Computed values

According to RPBE against the same mixture, CuLuSe₂ in P2₁/c (compare: mixture) has an energy in RPBE above the mixture of its competing phases of 78 meV per atom.
At the RPBE against the same mixture level, AlGaGd in P-6m2 (compare: mixture) shows an energy in RPBE above the mixture of its competing phases of 25 meV per atom.
At the RPBE against the same mixture level, CeCs₂O₈P₂ in P-3m1 (compare: mixture) shows an energy in RPBE above the mixture of its competing phases of -44 meV per atom.
At the RPBE against the same mixture level, AlLi₈N in P3m1 (compare: mixture) shows an energy in RPBE above the mixture of its competing phases of 41 meV per atom.